Crystal & Space group & Theory & Result \\
\hline
tetragonal ScCrIr$_{4}$Ga$_{2}$ & P4/mmm & r²SCAN & ρλ product along the least favorable axis 59.6 ×10⁻¹⁶ Ω m² \\
tetragonal Nb$_{8}$RhSi$_{2}$Sb$_{4}$ & I$\bar{4}$2m & r²SCAN & ρλ product along the least favorable axis 22.3 ×10⁻¹⁶ Ω m² \\
monoclinic Sr$_{2}$Rh$_{2}$Ga & C2/c & r²SCAN & ρλ product along the least favorable axis 31.3 ×10⁻¹⁶ Ω m² \\
SrAg2Zn2 & I4/mmm & r²SCAN & ρλ product along the least favorable axis 17.6 ×10⁻¹⁶ Ω m² \\
La2RhGa2 & C2/m & r²SCAN & ρλ product along the least favorable axis 40.3 ×10⁻¹⁶ Ω m² \\
orthorhombic SrFePdAl$_{5}$ & Imm2 & r²SCAN & ρλ product along the least favorable axis 30.0 ×10⁻¹⁶ Ω m²; spin polarization of the current 49 % \\
monoclinic Y$_{3}$Pt$_{4}$Ge$_{2}$ & C2/m & r²SCAN & ρλ product along the least favorable axis 29.9 ×10⁻¹⁶ Ω m² \\
tetragonal Sr$_{2}$Ir$_{3}$InGa$_{4}$ & P$\bar{4}$m2 & r²SCAN & ρλ product along the least favorable axis 49.6 ×10⁻¹⁶ Ω m² \\
Y3Pd2Au & P21/m & r²SCAN & ρλ product along the least favorable axis 30.9 ×10⁻¹⁶ Ω m² \\
AgZn4Ga5 & C2/m & r²SCAN & ρλ product along the least favorable axis 13.9 ×10⁻¹⁶ Ω m² \\
tetragonal Y$_{4}$RuRh$_{2}$ & I4/mmm & r²SCAN & ρλ product along the least favorable axis 15.8 ×10⁻¹⁶ Ω m² \\
Mg4Pt15Sn & P4/mmm & r²SCAN & ρλ product along the least favorable axis 18.8 ×10⁻¹⁶ Ω m² \\
hexagonal TiRh$_{3}$Ge$_{2}$ & P6$_{3}$/mmc & r²SCAN & ρλ product along the least favorable axis 41.4 ×10⁻¹⁶ Ω m² \\
hexagonal Sr$_{2}$Sn$_{3}$Bi$_{3}$ & P$\bar{6}$2m & r2SCAN+rVV10 & ρλ product along the least favorable axis 54.7 ×10⁻¹⁶ Ω m² \\
tetragonal MgNb$_{2}$Co$_{2}$ & P4/mbm & r²SCAN & ρλ product along the least favorable axis 31.3 ×10⁻¹⁶ Ω m² \\
tetragonal TiPd$_{6}$Te & P4/mmm & r²SCAN & ρλ product along the least favorable axis 18.5 ×10⁻¹⁶ Ω m² \\
tetragonal MgRuGe$_{4}$ & I4/mcm & r²SCAN & ρλ product along the least favorable axis 120 ×10⁻¹⁶ Ω m² \\
RhCu2Al7 & P4/mnc & r²SCAN & ρλ product along the least favorable axis 36.1 ×10⁻¹⁶ Ω m² \\
Ce2Ni5Zn2 & R-3m & r²SCAN & ρλ product along the least favorable axis 26.6 ×10⁻¹⁶ Ω m²; spin polarization of the current -41 % \\
Fe2NiIr & Cmmm & r²SCAN & ρλ product along the least favorable axis 20.4 ×10⁻¹⁶ Ω m² \\